First-principles data

Calculations on NiAuSn$_2$ (space group P$\bar{3}$m1) with r2SCAN+rVV10 yield a ¹¹⁹Sn Mössbauer quadrupole splitting ΔE$_Q$ of 0.62 mm/s.